With r2SCAN, we obtain for Bi$_2$PtTi$_6$ (#189) a magnetic moment of 0.00 μB per formula unit.
Calculations on FeLi$_2$O$_2$ (#164) with PBE (remark: another spin order may be lower) yield a magnetic moment of 4.0 μB per formula unit.